{"formula": "ordered Ba0.5Sr0.5ZnOSe", "sg": "#156", "case": "point defect V_Sr, under the most favorable growth conditions for the defect", "xc": "r2SCAN with HSE06 band edges", "remark": "further charges may be stable", "formation energy with Fermi level at valence band top (charge +1) [eV]": 3.40, "formation energy with Fermi level at valence band top (charge 0) [eV]": 4.45, "formation energy with Fermi level at valence band top (charge -1) [eV]": 4.58, "formation energy with Fermi level at valence band top (charge -2) [eV]": 5.87}
{"formula": "gamma-TaON", "case": "point defect V_Ta, 4i site at (0.19, 0, 0.8), under the growth conditions most favorable for the defect", "xc": "r2SCAN with HSE06 band edges", "formation energy with Fermi level at valence band top (charge +1) [eV]": 5.33, "formation energy with Fermi level at valence band top (charge 0) [eV]": 7.87, "formation energy with Fermi level at valence band top (charge -1) [eV]": 10.53, "formation energy with Fermi level at valence band top (charge -4) [eV]": 16.81, "formation energy with Fermi level at valence band top (charge -5) [eV]": 18.03}
{"formula": "RbPaS3", "sg": "#221", "case": "point defect V_Rb, under the most favorable growth conditions for the defect", "xc": "r2SCAN+rVV10 with HSE06 band edges", "remark": "further charges may be stable", "formation energy with Fermi level at valence band top (charge +1) [eV]": 1.94, "formation energy with Fermi level at valence band top (charge -1) [eV]": 1.99}
{"formula": "Sr2Zr3O8", "sg": "#12", "case": "point defect V_Zr, 4h site at (0, 0.26, 0.5), under the most favorable growth conditions for the defect", "xc": "r2SCAN with HSE06 band edges", "remark": "further charges may be stable", "formation energy with Fermi level at valence band top (charge +3) [eV]": 2.10, "formation energy with Fermi level at valence band top (charge +2) [eV]": 3.01, "formation energy with Fermi level at valence band top (charge +1) [eV]": 4.24, "formation energy with Fermi level at valence band top (charge 0) [eV]": 5.79, "formation energy with Fermi level at valence band top (charge -1) [eV]": 7.29}